Simulation summary

HfZrTaTe6 (hafnium zirconium tantalum telluride) (#8) was studied in r2SCAN+D3(BJ), where its mean bond length at the Te site for 3-fold coordination equals 2.856 Å.